Computed values

When NaPdPCl6 [P1] is calculated with r2SCAN+rVV10, the atomic volume is 25.6 Å³/atom.
When LiRhTiO4 [Ima2] (no spin) is calculated with r²SCAN, the formation enthalpy is -2.28 eV per atom.